Q: What does HSE06 + SOC give for CB electrons in La₃Ga₂AlO₉ in P3̄m1, no. 164?
A: The (PF/τ)_max (300 K) is 5.7 ×10¹⁰ W/(m K² s), the (PF/τ)_max (600 K) is 16 ×10¹⁰ W/(m K² s) and the (PF/τ)_max (900 K) is 28 ×10¹⁰ W/(m K² s).

Task: estimate the r²SCAN + SOC result for hole-type charge carriers in Li₃BP₂O₈ in P1̄, no. 2 (remark: The holes are so heavy that they may hop rather than move in bands, which the calculation assumes).
Answer: (PF/τ)_max (300 K) 6.6 ×10¹⁰ W/(m K² s), (PF/τ)_max (600 K) 7.4 ×10¹⁰ W/(m K² s) and (PF/τ)_max (900 K) 7.3 ×10¹⁰ W/(m K² s)